Calculated properties

compound; symmetry; case; theory; remark; heat of formation [eV atom⁻¹]; observed
trigonal TiMo3S4Te4; P3m1; -; DFT-r2SCAN; doubtful: it includes the strain energy of another functional's geometry; -0.68; -
C10H11BrClNO3; P21; -; r2SCAN+rVV10; -; -0.26; -
orthorhombic Ca2Cu; Pnma; -; r2SCAN+rVV10; -; -0.07; -
Ti2Co2Cu2GaAl; P-4m2; -; DFT-PBEsol; -; -0.40; -
LiTaNb2O8; Cm; -; DFT-PBEsol; -; -2.67; -
orthorhombic TaCoGe; Pnma; -; PET-OMat-S (machine-learned potential); -; -0.41; -
trigonal Rb3Sb2Br9; P-3m1; -; RPBE; -; -1.16; -
hexagonal V2Rh3Pt3; P-6m2; -; DFT-r2SCAN; -; -0.46; -
TaCuAl; I4mm; -; DFT (LDA); -; -0.19; -
WSi2O7; Pa-3; -; r2SCAN+rVV10; -; -2.71; -
monoclinic Hg2SnBr8; C2/m; -; r2SCAN+rVV10; -; -0.56; -
YMn4C4; I4/m; -; DFT-r2SCAN; -; -0.12; -
orthorhombic CaZn2; Imma; -; DFT-r2SCAN; -; -0.32; formation enthalpy = -22.5 kcal/mol (298 K)
trigonal BAl5N5Sb; P3m1; -; r2SCAN+rVV10; -; -1.10; -
cubic BaAgSi; P213; -; DFT-r2SCAN; -; -0.35; -
tetragonal ordered Ta2.5Nb0.5Sn; P-4m2; -; DFT-r2SCAN; -; -0.11; -
orthorhombic Al4N3As; Pmm2; -; PET-MAD-S 1.6 (machine-learned potential); -; -1.11; -
monoclinic PdAg2Sn4; C2/m; -; DFT-r2SCAN; -; -0.08; -
tetragonal ZrNb2CN2; I4mm; -; RPA@r2SCAN; -; -1.19; -
monoclinic Na3Li2TcO6; C2/m; -; DFT-r2SCAN; -; -1.83; -
orthorhombic Li3CaMgGe4; Amm2; -; DFT-r2SCAN; -; -0.23; -
HfIrSn; F-43m; -; DFT-r2SCAN; -; -0.79; -
triclinic Bi3InTa4O16; P1; -; DFT-HSE06; -; -2.27; -
cubic Hg6CdAs4Br6; Pa-3; -; r2SCAN+rVV10; -; -0.46; -
V0.5Al1.5O3; R-3c; configurationally random alloy; r2SCAN+U; -; -3.15; -
trigonal KAgSnBr6; P-31c; -; r2SCAN+rVV10; -; -0.94; -
orthorhombic Sc2Ir2Zn; Immm; -; DFT-r2SCAN; -; -0.86; -
ilmenite-type zinc metastannate; R-3; -; MS2; doubtful: it includes the strain energy of another functional's geometry; -1.57; -
hexagonal Li3SrC16(BO3); P-6m2; -; DFT-r2SCAN; -; -0.71; -
triclinic MnC2N2S2; P-1; -; DFT (LDA); doubtful: it includes the strain energy of another functional's geometry; 0.10; -
monoclinic RhOF; P21; -; DFT-r2SCAN; -; -1.21; -
CuAu2O4; Fddd; -; DFT-r2SCAN; -; -0.25; -